the W-Ir compound WIr$_{4}$ (I4/m, tetragonal) was studied in GGA-PBEsol, where its unit cell volume (Z = 2) equals 143.0 Å³.